FrCuO (space group Cmcm)
functional: r2SCAN+rVV10 shifted to the HSE06 gap
theoretical offset of the absorption onset above the band gap: 0.02 eV

Mg2TaNbN4 (space group P2/m)
functional: r²SCAN
E_form: -1.25 eV per atom

Y2PSe (space group I41/amd)
functional: r²SCAN
principal EFG component V_zz at the Y site: -3.70 ×10²¹ V/m²
Y quadrupolar asymmetry parameter η_Q: 0.89
principal EFG component V_zz at the P site: -1.51 ×10²¹ V/m²
P quadrupolar asymmetry parameter η_Q: 0.00
principal EFG component V_zz at the Se site: 2.96 ×10²¹ V/m²
Se quadrupolar asymmetry parameter η_Q: 0.00

CrAsO4 (space group I4_1md)
functional: r2SCAN+U
paramagnetic Curie–Weiss temperature: -68 K